* C40Si38H22 glass (mass density 1.914 g cm⁻³): r²SCAN+rVV10 (remark: a learned potential made the glass) elastic modulus (E) 113.630 GPa, average nearest-neighbor bond length 1.908 Å, ΔEf 0.141 eV per atom, pressure (p) -4.384 GPa
* Si55H37C8 glass (mass density 2.089 g cm⁻³): r²SCAN+rVV10 (remark: a learned potential made the glass) elastic modulus (E) 81.4 GPa, mean coordination number 4.00, average nearest-neighbor bond length 2.297 Å, ΔEf 0.135 eV per atom, pressure (p) 3.9 GPa